Calculated properties

According to r²SCAN, AlPt2Ge [Pmc2_1, orthorhombic] has a bulk modulus of 164 GPa.